[DFT-r2SCAN] K2B12H12 [Fm-3, #202], 600 K: upper cut-off frequency enclosing 90% of the integrated spectral thermal conductivity κ(ω) for 100 nm grains = 98 1/cm
[DFT-r2SCAN] BiNa3O3 [I-43m, #217]: clamped-ion dielectric permittivity ε(∞) = 3.33, ionic dielectric constant = 3.33, refractive index n = 1.82, birefringence Δn = 0.000, normal-incidence reflectance below the band gap = 0.085, electronic part of the polarisability (αel) = 11.5 Å³ per formula unit